Q: What does r2SCAN give for LaPaN₂Te (space group No. 107)?
A: The hole mass (in the ab plane) is 0.38 m_e and the hole mass (along c) is 1.5 m_e.

Q: What does r2SCAN give for ScIr₂Si₄ (space group No. 62)?
A: The resistivity times mean free path along worst axis is 79.4 ×10⁻¹⁶ Ω m².